According to PBE+D3(BJ), WZrS$_{2}$Te$_{2}$ (space group P$\bar{6}$m2) has a unit cell volume (6 atoms) of 135.9 Å³ and a volume per atom of 22.66 Å³.
At the PET-MAD-S 1.6 (machine-learned potential) level, Nb$_{3}$W$_{7}$ (space group C2/m) shows a unit cell volume of 331.0 Å³, a number of formula units Z of 2 and a volume per atom of 16.55 Å³.
At the optB88-vdW level, InSeCl (space group P3m1) shows a unit cell volume (Z = 1) of 81.02 Å³ and a volume per atom of 27.01 Å³.
At the r2SCAN meta-GGA level, Au shows a unit cell volume of 70.30 Å³, a number of atoms in the cell of 4 and a volume per atom of 17.58 Å³.
At the DFT (PBE) level, La$_{2}$Zn$_{17}$ (space group R$\bar{3}$m) shows a unit cell volume (hexagonal axes) of 963.0 Å³, a number of atoms in the cell of 57 and a volume per atom of 16.89 Å³.
At the r²SCAN+rVV10 level, CsRb2ThBr8 (space group P2/m) shows a unit cell volume (Z = 1) of 437.9 Å³ and a volume per atom of 36.49 Å³.
At the BLYP level, Li$_{2}$NbSe$_{2}$ (space group P$\bar{4}$m2) shows a unit cell volume (5 atoms) of 109.8 Å³ and a volume per atom of 21.96 Å³.
At the vdW-DF-C09 level, Ru$_{2}$Al$_{3}$ (space group I4/mmm) shows a unit cell volume of 137.1 Å³, a number of formula units Z of 2 and a volume per atom of 13.71 Å³.
At the r2SCAN meta-GGA level, norbergite (Mg$_{3}$SiO$_{4}$F$_{2}$) shows a unit cell volume of 420.4 Å³ and a number of formula units Z of 4.
At the PBEsol+D3(BJ) level, coloradoite (HgTe) shows a unit cell volume of 274.6 Å³ and a number of atoms in the cell of 8.
At the vdW-DF2 level, Ir2As2TeSe (space group P21) shows a unit cell volume (12 atoms) of 256.9 Å³.
At the r2SCAN meta-GGA level, La$_{2}$ZnO$_{4}$ (space group Cmce) shows a unit cell volume (28 atoms) of 392.8 Å³.
According to r2SCAN meta-GGA, In2AlGaO6 (space group R3) has a unit cell volume (hexagonal axes) of 326.5 Å³ and a number of formula units Z of 3.
At the DFT (PBEsol) level, B2 AlCo (space group Pm$\bar{3}$m) shows a unit cell volume of 22.43 Å³, a number of formula units Z of 1 and a volume per atom of 11.22 Å³.
According to DFT (PBE), Ge$_{2}$N$_{2}$O (space group Cmc2$_{1}$) has a unit cell volume (20 atoms) of 285.2 Å³ and a volume per atom of 14.26 Å³.
At the r²SCAN+rVV10 level, Mo$_{2}$GeSe$_{6}$ (space group C2/m) shows a unit cell volume (Z = 2) of 397.2 Å³.